First-principles data

Ta-Ru-Pd compound Ta6Ru5Pd in Immm, no. 71 | r²SCAN | ε_1 at 633 nm: 5.9 | imaginary relative permittivity (2nk) at 633 nm: 27
BaRhPdSb2 (barium rhodium palladium antimonide) in P4/nmm, no. 129 | r²SCAN | ε_1 at 633 nm: -2.8 | imaginary relative permittivity (2nk) at 633 nm: 9.8
ordered Mg0.5Zn2.5Pd in Pbam, no. 55 | r²SCAN | ε_1 at 633 nm: -9.5 | imaginary relative permittivity (2nk) at 633 nm: 9.6
La2Pd2Pb in P4/mbm | r²SCAN | ε_1 at 633 nm: 0.16 | imaginary relative permittivity (2nk) at 633 nm: 14
Sc-Nb-Pd compound Sc3NbPd12 in P4/mmm, no. 123 | r²SCAN | ε_1 at 633 nm: 10 | imaginary relative permittivity (2nk) at 633 nm: 31
La-Pd-Au compound La2Pd5Au5 in Pmmm, no. 47 | r²SCAN | ε_1 at 633 nm: -5.0 | imaginary relative permittivity (2nk) at 633 nm: 22
Hf-Cr-Al compound HfCr2Al4 in I4/mmm, no. 139 | r²SCAN | ε_1 at 633 nm: 6.4 | imaginary relative permittivity (2nk) at 633 nm: 24
MgRh6Sb4 (magnesium rhodium antimonide) in P-6m2, no. 187 | r²SCAN | ε_1 at 633 nm: 4.3 | imaginary relative permittivity (2nk) at 633 nm: 17